Simulation summary

At the rev-vdW-DF2 level, ZrNbGa2Sb2 [P4mm] shows a unit cell volume of 122.5 Å³ and a number of formula units Z of 1.
At the OFR2 level, Pd₄Mg₃In₅ [P4̄3m] shows a unit cell volume of 250.1 Å³, a number of atoms in the cell of 12 and a volume per atom of 20.84 Å³.